Calculated properties

CrSeCl (space group P2₁3) was studied in DFT-PBE, where its total magnetic moment equals 3.0 μB per formula unit.
Within SCAN+rVV10, LiFeBa₂ (space group R3m) is found to have a net magnetic moment of 0.00 μB/formula unit.
Within HSEsol, BiAl₈Cd₈Sb₇Te₈ (space group P1) is found to have a net moment per formula unit of 0.00 μB.
Within DFT-HSE06, UIr2Ge2 (space group I4/mmm) (remark: not the ground state) is found to have a magnetic moment per formula unit of 2.98 μB.